Calculated properties

| formula | space group | functional | isotropic average of the static dielectric tensor | average polar optical phonon energy ħω_po [meV] | average phonon energy [meV] | measured |
|---|---|---|---|---|---|---|
| HgCd₃S₄ | P4̄3m | r2SCAN meta-GGA | 11.6 | 27 | 21 | - |
| forsterite (Mg₂SiO₄) | - | r2SCAN meta-GGA | 6.8 | 85 | 58 | static permittivity 6.2 (forsterite, at 1 MHz) |
| Ga2TeS2 | I41md | r2SCAN meta-GGA | 8.5 | 32 | 25 | - |